First-principles data

Formula, Symmetry, Case, Theory, Result
TiMo7, P4/mmm, spin-orbit: if heavy, "phonons alone in r2SCAN, at 300 K", "phonon-limited resistivity at 300 K in r2SCAN, with any correction for spin-orbit coupling 6.56 μΩ cm; mean free path of electrons at 300 K in r2SCAN, with any correction for spin-orbit coupling 14.8 nm"
LiPt4Te4, #166, spin-orbit: if heavy, "the Boltzmann equation for a metal (on r2SCAN's electron-phonon coupling, with PBEsol's spin-orbit correction)", "phonon-limited resistivity at 300 K in r2SCAN, with any correction for spin-orbit coupling 20.39 μΩ cm; phonon-limited resistivity at 300 K along the best direction 16.00 μΩ cm; ratio of the highest to the lowest resistivity by direction 2.82; mean free path of electrons at 300 K in r2SCAN, with any correction for spin-orbit coupling 8.6 nm; Drude lifetime of the electrons at 300 K in r2SCAN, with any correction for spin-orbit coupling 12.0 fs; resistivity at 300 K of a square wire 8 nm wide in r2SCAN, with any correction for spin-orbit coupling 30.9 μΩ cm"